First-principles data

Q: What does N12 give for Mn2CoIn (space group F-43m) (remark: doubtful)?
A: The density of states within about 0.4 eV of the Fermi level is 0.923 states/eV per atom, the spin polarisation near the Fermi level is 16.42 % and the largest spin moment on one atom is 3.247 μB.

Task: estimate the r²SCAN+rVV10 result for a (2 1 1)-oriented surface of tetragonal PbSn$_{3}$ (space group P-4m2, #115).
Answer: surface energy 0.69 J/m2

Q: What does r²SCAN give for monoclinic K$_{3}$ScIn$_{2}$O$_{6}$ (space group C2/m, #12)?
A: The mean electron effective mass is 0.39 m_e.

Q: What does r²SCAN give for the $\mathrm{Pb_{Hg}}$ defect (site 1 of 4) in monoclinic MgCd$_{3}$Hg$_{4}$Te$_{8}$ (space group Pm, #6) (1 in 8)?
A: The lattice constant a is 8.037 Å, the lattice constant b is 4.647 Å, the lattice constant c is 15.36 Å, the mean distance from the doped site to its 4 nearest neighbours is 3.093 Å and the change in volume per atom is 1.802 %.